Calculations on trigonal Ni$_{2}$AuSn$_{2}$ (space group P3m1) with HSE12 yield a volume of the unit cell of 83.29 Å³ and a number of atoms in the cell of 5.
Calculations on orthorhombic CoNiF$_{4}$ (space group Cmmm) with SevenNet-l3i5 (machine-learned potential) yield a volume of the unit cell of 142.0 Å³, a number of atoms in the cell of 12 and a volume per atom of 11.83 Å³.
With DFT (PBEsol), we obtain for W (space group Pm-3n) a volume of the unit cell (8 atoms) of 127.7 Å³ and a volume per atom of 15.96 Å³.
Calculations on NbPd2 (space group Immm) with PET-OMat-S (machine-learned potential) yield a volume of the unit cell (6 atoms) of 95.92 Å³.
With r2SCAN meta-GGA, we obtain for L21 Ni$_{2}$TaGa a volume of the unit cell (16 atoms) of 207.7 Å³.
Calculations on tetragonal TaRhIr$_{2}$ (space group P4/mmm) with r2SCAN meta-GGA yield a volume of the unit cell of 58.72 Å³, a number of formula units Z of 1 and a volume per atom of 14.68 Å³.
With PET-OMAD-S (machine-learned potential), we obtain for orthorhombic GeSc$_{2}$Te$_{4}$ (space group Cmme) a volume of the unit cell (28 atoms) of 782.2 Å³ and a volume per atom of 27.94 Å³.
With r2SCAN meta-GGA, we obtain for orthorhombic Be$_{2}$SiON$_{2}$ (space group Pmc2$_{1}$) a volume of the unit cell of 188.9 Å³, a number of formula units Z of 4 and a volume per atom of 7.870 Å³.
Calculations on InVTe3 (space group P3m1) with PBE+D3(BJ) yield a volume of the unit cell of 146.9 Å³, a number of formula units Z of 1 and a volume per atom of 29.37 Å³.
With r2SCAN meta-GGA, we obtain for tetragonal Ba$_{2}$Sc$_{12}$Pd$_{10}$CuSb$_{12}$S$_{2}$ (space group P$\bar{4}$m2) a volume of the unit cell of 881.0 Å³ and a number of atoms in the cell of 39.
With DFT (PBE), we obtain for cubic TiC a volume of the unit cell of 81.52 Å³ and a number of atoms in the cell of 8.
With r2SCAN+rVV10, we obtain for GeAs4Se8 (space group F-43m) a volume of the unit cell (52 atoms) of 1322 Å³.